First-principles data

Y3Si4 (No. 63) by DFT-r2SCAN -> R at λ = 450 nm 51 %, R at λ = 550 nm 50 %, R at λ = 633 nm 55 %, R at λ = 650 nm 56 %
MgHfPt4Zn2 (No. 123) by DFT-r2SCAN -> R at λ = 450 nm 49 %, R at λ = 550 nm 53 %, R at λ = 633 nm 57 %, R at λ = 650 nm 59 %
Co2Sn3 (No. 194) by DFT-r2SCAN -> R at λ = 450 nm 55 %, R at λ = 550 nm 53 %, R at λ = 633 nm 56 %, R at λ = 650 nm 57 %
CaPd3Ge (P4mm) by DFT-r2SCAN -> R at λ = 450 nm 54 %, R at λ = 550 nm 61 %, R at λ = 633 nm 60 %, R at λ = 650 nm 60 %
Ta7Mo (No. 166) by DFT-r2SCAN -> R at λ = 450 nm 46 %, R at λ = 550 nm 45 %, R at λ = 633 nm 50 %, R at λ = 650 nm 52 %
La4AsTeSe2 (P2/m) by r2SCAN+rVV10 -> R at λ = 450 nm 22 %, R at λ = 550 nm 19 %, R at λ = 633 nm 11 %, R at λ = 650 nm 10 %
LaPt2CuGa2 (Cmmm) by DFT-r2SCAN -> R at λ = 450 nm 45 %, R at λ = 550 nm 54 %, R at λ = 633 nm 57 %, R at λ = 650 nm 58 %
BaRhIrB2 (No. 119) by DFT-r2SCAN -> R at λ = 450 nm 35 %, R at λ = 550 nm 36 %, R at λ = 633 nm 35 %, R at λ = 650 nm 35 %
Sc6SnGe2Te3 (No. 12) by DFT-r2SCAN -> R at λ = 450 nm 41 %, R at λ = 550 nm 39 %, R at λ = 633 nm 43 %, R at λ = 650 nm 44 %
FeSb2 (iron diantimonide) (No. 140) by DFT-r2SCAN -> R at λ = 450 nm 61 %, R at λ = 550 nm 62 %, R at λ = 633 nm 65 %, R at λ = 650 nm 65 %
MgRhAg2 (No. 123) by DFT-r2SCAN -> R at λ = 450 nm 55 %, R at λ = 550 nm 53 %, R at λ = 633 nm 57 %, R at λ = 650 nm 57 %
Sc4Ir2Ga (R-3m) by DFT-r2SCAN -> R at λ = 450 nm 39 %, R at λ = 550 nm 45 %, R at λ = 633 nm 46 %, R at λ = 650 nm 46 %
Y2Ru2Zn (No. 71) by DFT-r2SCAN -> R at λ = 450 nm 55 %, R at λ = 550 nm 50 %, R at λ = 633 nm 53 %, R at λ = 650 nm 53 %
Ni2ZnGa (P4/mmm) by DFT-r2SCAN -> R at λ = 450 nm 39 %, R at λ = 550 nm 48 %, R at λ = 633 nm 54 %, R at λ = 650 nm 56 %
Sr2ScAu4Ga3 (No. 115) by DFT-r2SCAN -> R at λ = 450 nm 61 %, R at λ = 550 nm 58 %, R at λ = 633 nm 63 %, R at λ = 650 nm 64 %
La2NiZn3Ga4 (P-4m2) by DFT-r2SCAN -> R at λ = 450 nm 52 %, R at λ = 550 nm 57 %, R at λ = 633 nm 57 %, R at λ = 650 nm 58 %